{"formula": "GaGeHSr", "sg": "P3m1", "xc": "DFT-r2SCAN", "cell volume (Z = 1) [Å³]": 76.76, "volume per atom [Å³]": 19.19}
{"formula": "Ge₂Ir₂MgY", "sg": "P-3m1", "xc": "SevenNet-0 (machine-learned potential)", "cell volume [Å³]": 106.1, "number of formula units Z": 1}
{"formula": "CaCo2SiPb", "sg": "I4mm", "xc": "DFT-HSE06", "cell volume (Z = 2) [Å³]": 177.3}
{"formula": "NiZnSSe", "sg": "Cm", "xc": "DFT-PBE", "cell volume (Z = 2) [Å³]": 157.3}
{"formula": "AsNiO₂", "sg": "R-3m", "xc": "r2SCAN+U", "cell volume (hexagonal axes, 12 atoms) [Å³]": 137.3, "volume per atom [Å³]": 11.44}
{"formula": "MoO₇TeZn₂", "sg": "P2₁", "xc": "revTPSS", "cell volume [Å³]": 316.6, "number of atoms in the cell": 22, "volume per atom [Å³]": 14.39}
{"formula": "Ge₂I₆Mg", "sg": "C2/m", "xc": "DFT (LDA)", "cell volume [Å³]": 594.1, "number of atoms in the cell": 18, "volume per atom [Å³]": 33.01}
{"formula": "H₄Lu₄N", "sg": "P3m1", "xc": "r2SCAN+rVV10", "cell volume (Z = 1) [Å³]": 116.5}